DFT results

With r2SCAN+rVV10, we obtain for cesium uranium tin sulfide (Cs₃U₃SnS₈) (R-3m) a band center ε_5s − EF of occupied Sn states of -5.47 eV, a number of electrons in occupied 5p states per Sn atom of 1.6, a number of electrons in occupied 3p states per S atom of 4.6 and a band center ε_3p − EF of occupied S states of -3.36 eV. Calculations on copper gallium telluride (Cu₄GaTe₅) (R3m) with r2SCAN+rVV10 yield a band center ε_5s − EF of occupied Te states of -11.52 eV, a number of electrons in occupied 5p states per Te atom of 4.5 and a band center ε_5p − EF of occupied Te states of -3.08 eV.